{"formula": "tetragonal ScNbCo2Sb2", "sg": "#122", "xc": "GGA-PBE", "cell volume per atom [A^3/atom]": 18.1}